First-principles data

## ReSr2O3N in Cmcm
r²SCAN results
N(EF) with SOC: 0.29 per eV per atom

## melt-quenched amorphous (B2O3)0.22(GeO2)0.415(SiO2)0.366
r2SCAN+rVV10 results
remark: a learned potential made the glass; this method failed its lab check; its conductivities tend to be low
kAF (T = 100 K): 0.345 W/(m K)
kAF (T = 150 K): 0.435 W/(m K)
kAF (T = 200 K): 0.492 W/(m K)
kAF (T = 250 K): 0.532 W/(m K)
kAF (T = 400 K): 0.607 W/(m K)
kAF (T = 500 K): 0.637 W/(m K)

## Bi2ZnSr in I4/mmm
PBEsol results
formation energy from the elements: -0.5 eV/atom

## AgLaF4 in P4/mmm
r²SCAN results
formation energy from the elements: -3.3 eV/atom

## Na3Ag2HP4O14 in P-1
r²SCAN results
electron effective mass along [110]: 4.5 m_0

## Np2InTl3S6 in C2/m
r2SCAN+rVV10 results
principal component of the electric field gradient at the indium site: 2.43 ×10²¹ V/m²
In quadrupolar coupling magnitude: 45.3 MHz
In NQR frequency ν_NQR (highest line): 7.55 MHz

## AuGd in Cmcm
r²SCAN results
magnitude of the Gd spin magnetic moment with spin-orbit coupling: 7.10 μB

## ordered BaSe0.5S0.25Te0.25 in Pmmm
LDA results
volume per atom: 35 A^3/atom

## rock-salt RbBr
rev-vdW-DF2 results
modulus of elasticity in shear (isotropic): 7.22 GPa
polycrystalline Young's modulus E: 18.6 GPa
polycrystalline Poisson's ratio ν: 0.286
elastic stiffness coefficient c11: 37.3 GPa
elastic stiffness coefficient c12: 3.1 GPa
elastic stiffness coefficient c13: 3.1 GPa
expt.: shear modulus = 6.5 GPa (298 K, Hill average of single-crystal elastic constants, ultrasonic), Young's modulus = 17 GPa (polycrystal, 298 K), Poisson's ratio = 0.29 (polycrystal, 298 K), C11 = 31.7 GPa (rock-salt, single crystal, 300 K), C12 = 4.8 GPa (NaCl type, single crystal, 298 K)

## TaCu2RbS4 in Ama2
r²SCAN results
mean Bader charge on rubidium atoms: 0.87 e
mean Bader charge on copper atoms: 0.48 e
mean Bader charge on tantalum atoms: 1.93 e
mean Bader charge on sulfur atoms: -0.94 e

## chalcopyrite AgAlS2 in I-42d, S vacancy
r2SCAN with HSE06 band edges results
ZPL for capture of a valence-band hole (initial charge state -1): 2.64 eV
dFC (hole capture, initial charge state -1): 0.41 eV
average phonon energy ⟨ħω⟩ for hole trapping at a defect of charge -1: 30 meV
lower bound on the HR factor for hole capture at charge -1: 13.4
ΔEb (classical, nonradiative hole capture, q = -1): 3.08 eV
peak photon energy emitted if hole capture by the -1 charge state is radiative: 2.24 eV

## CuGdLaO4 in Pbcm
r2SCAN+U results
rigidity modulus: 62 GPa
E-modulus: 161 GPa

## Al4Mo2Gd in I4/mmm
r²SCAN results
computed bandgap: 0.0 eV

## ZrNiAs in P63/mmc
r²SCAN results
mean atoms-in-molecules (AIM) basin volume for Zr: 13.7 Å³
mean atoms-in-molecules (AIM) basin volume for Ni: 13.6 Å³
mean atoms-in-molecules (AIM) basin volume for As: 20.4 Å³

## ordered Ca0.25Sr0.75S in P4/mmm, +3% biaxial (100) strain at constant perpendicular cell length
r²SCAN results
wavenumber of the lowest-lying optical phonon at the Brillouin zone centre (negative if imaginary): 63.49 cm-1
one-third of the trace of the high-frequency dielectric tensor: 4.252
static refractive index n(0) averaged over directions: 2.062

## Ag2HgSiTeS3 in Cm, (001) surface
r2SCAN+rVV10 results
surface energy per unit area: 0.4 J/m2

## orthorhombic CuSrO2, at a temperature of 600 K
r²SCAN results
lattice thermal conductivity κL in the a direction: 2.4 W/(m K)
κph ∥ b: 3.3 W/(m K)
phonon thermal conductivity parallel to c: 5.5 W/(m K)

## Fm-3m Co2FeAl(110) on F-43m BP(110)
r2SCAN+rVV10 with HSE06 band edges results
remark: this method failed a lab check: a barrier's change between two metals on one substrate
Ec − EF at the interface: 1.24 eV
EF − Ev at the interface: 0.706 eV

## Er2Si2O7 in P21/c
r²SCAN results
remark: 4f levels left out
pressure derivative of the band gap: 29.4 meV/GPa
computed hydrostatic deformation potential of the gap (dE_g/dlnV): -4.43 eV
computed direct-gap volume deformation potential aV: -4.48 eV
K: 151 GPa

## interface between RuAl and AlSb (001)
r2SCAN with HSE06 band edges results
remark: this method failed a lab check: a barrier's change between two contacts on one III–V crystal; this method failed a lab check: a barrier's change between two nitrides or other such compounds on Si or Ge
Ec − EF at the interface: 1.10 eV
EF − Ev at the interface: 0.48 eV

## Sc2HPO in P3m1
r2SCAN+D4 results
density: 3.45 g/cm^3
ΔE vs. competing phases: 87 meV per atom

## Cs2At2Cl5 in C2/m
r2SCAN+rVV10 results
formation energy from the elements: -1.3 eV/atom

## InAsS3 in Cmc21, Gd on In's site
HSE06 results
remark: 4f levels left out
transition level (0/-2) above Ev: 1.44 eV
transition level (0/-2) below Ec: 0.05 eV

## Ga2Au2Co in P3m1
PET-OMat-S (machine-learned potential) results
elastic stiffness coefficient c44: 27.67 GPa
Hill-averaged Poisson ratio: 0.395
polycrystalline longitudinal sound velocity: 3.433 km s⁻¹
transverse elastic wave velocity in the polycrystal: 1.432 km s⁻¹
Debye temperature from elastic constants: 187.0 K